Calculated properties

When GaCu2AgTe4 (I-42m, no. 121) is calculated with MACE-MPA-0 (machine-learned potential), the cell volume is 458.5 Å³ and the number of formula units Z is 2. We ran DFT (PBEsol) on Ni2CuLa2 (Immm, no. 71) and found that its cell volume is 188.4 Å³ and its number of atoms in the cell is 10.